DFT results

crystal	space group	method	result
MoCo8	I4/mmm	GGA-PBEsol	lowest optical phonon at the zone centre (negative if imaginary) 160.3 cm⁻¹
Mg5Ir6Sn	Cmmm	r²SCAN	interband ε2 (3 eV) 9.9; interband ε2 (5 eV) 6.3
Al4P2AsSb	R3m	PET-OMAD-S (machine-learned potential)	volume 23.0 Å³ per atom
Na3Ag(CO3)2	C2/m	r²SCAN	electrons per atom (filled shells, Ag 4d) 9.9; band centre from the valence band top (filled shells, Ag 4d) -2.16 eV; electrons per atom (filled shells, C 2p) 1.4; band centre from the valence band top (filled shells, C 2p) -7.01 eV; electrons per atom (filled shells, O 2p) 4.9; band centre from the valence band top (filled shells, O 2p) -4.10 eV